## Ga3In5N4As4 (R3m, rhombohedral)
PBEsol results
volume of the conventional unit cell (hexagonal axes): 935.5 Å³
number of formula units Z: 3

## SnSc3 (Pm-3m, cubic)
HSE06 results
volume of the conventional unit cell: 92.44 Å³
number of atoms in the cell: 4
volume per atom: 23.11 Å³